Simulation summary

Within r2SCAN meta-GGA, Sr2AgZn7 in P-4m2 is found to have a mean Bader charge (Sr) of 1.39 e, a mean Bader charge (Ag) of -0.55 e and a mean Bader charge (Zn) of -0.32 e.
Within r2SCAN meta-GGA, SrAg2Ga6 in Immm is found to have a mean Bader charge (Sr) of 1.40 e, a mean Bader charge (Ag) of -0.15 e and a mean Bader charge (Ga) of -0.18 e.
Ba4CuZn2Si20 in Ama2 was studied in r2SCAN meta-GGA, where its mean Bader charge (Ba) equals 1.35 e, its mean Bader charge (Cu) equals -0.34 e, its mean Bader charge (Zn) equals 0.03 e and its mean Bader charge (Si) equals -0.26 e.
Within r2SCAN meta-GGA, As2P in P1 is found to have a mean Bader charge (As) of 0.10 e and a mean Bader charge (P) of -0.21 e.